Simulation summary

Q: What does r²SCAN+U give for Ni2CoNpO8 [Cmmm, #65]?
A: The absolute value of the spin moment μ_S at the Ni site (SOC included) is 1.52 μB, the absolute value of the spin moment μ_S at the Co site (SOC included) is 0.49 μB, the absolute value of the spin moment μ_S at the Np site (SOC included) is 0.19 μB and the total m_s (with SOC) is 4.40 μB per formula unit.